| compound | space group | case | theory | remark | result | measured |
|---|---|---|---|---|---|---|
| monoclinic La8Mg2Ag | C2/m, #12 | - | DFT-r2SCAN | - | unscreened free-electron (Drude) plasma energy 2.45 eV; minimum Drude plasma frequency over polarization directions 2.22 eV; lowest bulk plasmon energy 10.24 eV; −ε′/ε″ (633 nm) 0.62; fraction of incident sunlight absorbed by an opaque specimen 32 %; luminous transmittance T_lum for a 10 nm thin film 23 % | - |
| rhombohedral silver(I) arsenate | R3c, #161 | - | DFT-r2SCAN | - | energy above the ground-state hull 7 meV per atom; cohesive energy E_c 3.60 eV atom⁻¹; mass density 6.63 g/cm3 | Ag3AsO4 (P-43n): density 6.657 g/cm³ |
| chalcopyrite lithium aluminum telluride | - | conduction-band electrons | HSE06 + SOC | - | Seebeck coefficient (1e+18 cm⁻³ doping, 900 K) -661 μV K⁻¹; Seebeck coefficient (1e+19 cm⁻³ doping, 900 K) -464 μV K⁻¹; Seebeck coefficient (1e+20 cm⁻³ doping, 900 K) -279 μV K⁻¹; Seebeck coefficient (1e+21 cm⁻³ doping, 900 K) -135 μV K⁻¹ | - |
| monoclinic Li3Nd2(BO3)3 | P21/c, #14 | - | r²SCAN shifted to the HSE06 gap | - | long-wavelength refractive index 1.77; high-frequency dielectric constant ε_∞ 3.12; n(589 nm) 1.79; zero-frequency electronic birefringence Δn(0) 0.071; Δn(589 nm) 0.075; Abbe's number 59 | - |
| CsCl-type ruthenium aluminide | - | Sb_Ru, substituted fraction x = 1/16 | HISS | - | N(E) within ~0.4 eV of E_F 0.317 states/eV per atom | - |
| monoclinic CsTiBr3 | C2/m, #12 | T = 300 K | r²SCAN+U+rVV10 | - | lattice contribution to the thermal conductivity along a within one grain of size 100 nm 0.39 W/m-K; κ_L along b in a single 100 nm grain 0.41 W/m-K; intragranular κ_lat along the c axis (grain size 100 nm) 1.5 W/m-K | - |
| larnite (C2S) | - | site: Ca2 | r²SCAN+U ΔSCF, scaled to measurement | - | position of the lowest-energy 4f-5d absorption band of trivalent cerium 3.46 eV; Ce³⁺ 5d → 4f emission band position 2.91 eV | - |
| Fm-3m ScAs (100) on top of I4122 CdAs2 (100) | - | - | r²SCAN+rVV10 with HSE06 band edges | this method failed a lab check: a barrier's change between two metals on one substrate | electron injection barrier 0.736 eV; hole injection barrier 0.174 eV | - |